{"formula": "In5GaAsPSb4", "sg": "Cm", "case": "uniaxial [100] strain of -0.5%", "xc": "r2SCAN", "lowest zone-center optical phonon frequency (negative if imaginary) [cm⁻¹]": 34.29}